When Sr5As4 [Cmce] is calculated with r²SCAN + SOC (remark: The undoped crystal's own electrons and holes change the coefficient by 10 μV/K or more up to 10¹⁸ per cm³ at 600 K and up to 10¹⁹ at 900 K, and the second set's often at heavier doping and lower temperature too. Those values hang on the gap, and on giving electrons and holes the same relaxation time. r2SCAN usually makes a gap too narrow. HSE06 gives these bands a gap of 1.03 eV), the Seebeck coefficient at zero doping and T = 600 K is 18 μV K⁻¹ and the Seebeck coefficient at zero doping and T = 900 K is -16 μV K⁻¹.

When ZnAs2O4 (zinc metaarsenite) [P4_2/mbc] is calculated with r2SCAN, the rms vibrational amplitude of zinc along a single axis at T = 0 K is 0.045 Å, the rms vibrational amplitude of arsenic along a single axis at T = 0 K is 0.041 Å and the rms vibrational amplitude of oxygen along a single axis at T = 0 K is 0.061 Å.

When a defect pair of a Mg atom occupying a Ti lattice site and H in an interstitial position in anatase titanium(IV) oxide is calculated with HSE06 (remark: the host may rearrange around Mg_Ti–H_i(+1)), the metastable (+/0) level relative to the valence band maximum is 1.15 eV and the metastable (+/0) level's depth below the conduction band minimum is 2.49 eV.

We ran r²SCAN+U on Rb2KPuF6 [P2_1/c] and found that its number of electrons in occupied 5f states per Pu atom is 5.2, its VBM-referenced center of mass of the occupied Pu 5f partial DOS is -0.37 eV, its number of electrons in occupied 2p states per F atom is 5.6 and its VBM-referenced center of mass of the occupied F 2p partial DOS is -5.01 eV.

We ran PBEsol on Ta3NbPt4 [Fmm2] and found that its heat of formation is -0.66 eV per atom.

When ScTaRh2Bi2 [Pmn2_1] is calculated with r²SCAN shifted to the HSE06 gap, the computed absorption onset relative to the band gap is 0.19 eV, the photon energy at which the direct absorption coefficient reaches 10 μm⁻¹ is 1.75 eV, the direct optical absorption coefficient α at λ = 589 nm is 19 per μm and the limiting efficiency of a 0.5-micrometre-thick solar cell based on the direct absorption spectrum is 27.0 %.

We ran r²SCAN+rVV10 on CsH2Br3 [C2/c] and found that its shear modulus μ is 4.8 GPa, its Young modulus is 12.6 GPa, its Poisson's coefficient ν is 0.31, its ρ_calc is 3.82 g/cm^3, its K is 10.1 GPa and its A^U is 3.1.

We ran r2SCAN on ScNi2Al [P6_3/mmc] and found that its ρλ figure of merit along the worst transport axis is 14.6 ×10⁻¹⁶ Ω m².